Calculated properties

U$_{2}$CrMn$_{3}$ [Ama2]
functional: DFT (PBE)
mass per unit volume: 13.23 g/cm3
formation energy with respect to competing phases: 34 meV per atom
crystal binding energy relative to isolated atoms: 4.72 eV/atom
density of states at the Fermi energy: 1.55 per eV per atom

LaMgAg [P-62m]
functional: DFT (PBE)
mass per unit volume: 5.66 g/cm3
formation energy with respect to competing phases: -35 meV per atom
crystal binding energy relative to isolated atoms: 3.03 eV/atom
density of states at the Fermi energy: 1.10 per eV per atom